First-principles data

crystal, space group, functional, result
SrZr(BO3)2, No. 148, DFT (r2SCAN), mean on site force constant (Sr) 95 N/m; mean on site force constant (Zr) 372 N/m; mean on site force constant (B) 616 N/m; mean on site force constant (O) 320 N/m
BaPdGe3, I4mm, DFT (r2SCAN), mean on site force constant (Ba) 82 N/m; mean on site force constant (Pd) 109 N/m; mean on site force constant (Ge) 86 N/m
RbH2PO2, No. 62, DFT (r2SCAN), mean on site force constant (Rb) 38 N/m; mean on site force constant (H) 140 N/m; mean on site force constant (P) 919 N/m; mean on site force constant (O) 330 N/m
MgMnCr4Se8, F-43m, DFT (r2SCAN), mean on site force constant (Mg) 99 N/m; mean on site force constant (Mn) 100 N/m; mean on site force constant (Cr) 167 N/m; mean on site force constant (Se) 129 N/m
Th3Ge2, No. 127, DFT (r2SCAN), mean on site force constant (Th) 109 N/m; mean on site force constant (Ge) 98 N/m
Rb2SnAs2, Ibam, r2SCAN+rVV10, mean on site force constant (Rb) 24 N/m; mean on site force constant (Sn) 166 N/m; mean on site force constant (As) 92 N/m
CrB-type HfAl, Cmcm, DFT (r2SCAN), mean on site force constant (Hf) 152 N/m; mean on site force constant (Al) 142 N/m
Sr2(NO3)(OH)3, No. 189, DFT (r2SCAN), mean on site force constant (Sr) 119 N/m; mean on site force constant (N) 932 N/m; mean on site force constant (H) 284 N/m; mean on site force constant (O) 357 N/m